Computed values

[PBE] Pb3SSe2 in I4/mmm: volume of the conventional unit cell = 348.3 Å³, number of atoms in the cell = 12
[rVV10] C12H12O4 in C2/m: volume of the conventional unit cell = 476.9 Å³, number of atoms in the cell = 56
[SevenNet-0 (machine-learned potential)] Y2SbTe2S in P-3m1 (remark: doubtful: it relaxed to a cell whose proportions differ from the given one's by over 8%): volume of the conventional unit cell = 165.1 Å³, number of formula units Z = 1, volume per atom = 27.52 Å³
[PET-MAD-S 1.6 (machine-learned potential)] PbSi2 in P3m1: volume of the conventional unit cell = 320.1 Å³, number of atoms in the cell = 12
[AM05] IrSi3 in P63mc: volume of the conventional unit cell (Z = 2) = 121.1 Å³
[r²SCAN+D3(BJ)] TiSnS2Se2 in Cm: volume of the conventional unit cell = 275.7 Å³, number of atoms in the cell = 12
[r2SCAN] GePb3 in Pmmn: volume of the conventional unit cell = 294.4 Å³, number of formula units Z = 2
[r2SCAN] Ti3CN2 in Cmcm: volume of the conventional unit cell = 233.4 Å³, number of formula units Z = 4, volume per atom = 9.725 Å³
[PET-OMAD-S (machine-learned potential)] HfZrN2 in P-6m2: volume of the conventional unit cell = 46.13 Å³, number of atoms in the cell = 4
[PET-OMAD-S+D3(BJ) (machine-learned potential)] Na2HgGeS4 in I-42m: volume of the conventional unit cell (Z = 2) = 383.3 Å³
[r²SCAN+D4] CdSb2Se2S2 in R-3m: volume of the conventional unit cell (hexagonal axes) = 517.2 Å³, number of formula units Z = 3, volume per atom = 24.63 Å³
[PBEsol] FeB-type HfSi: volume of the conventional unit cell = 134.2 Å³, number of formula units Z = 4